Simulation summary

| formula | space group | system | theory | zero phonon line (hole capture at charge -1) [eV] | relaxation energy (hole capture at charge -1) [eV] | emission peak if radiative (hole capture at charge -1) [eV] | emission width at 300 K (hole capture at charge -1) [eV] |
|---|---|---|---|---|---|---|---|
| Li(NH₃)BH₄ | Pnma | V_{N} | r²SCAN+rVV10 with HSE06 band edges | 4.04 | 2.40 | 1.65 | 0.97 |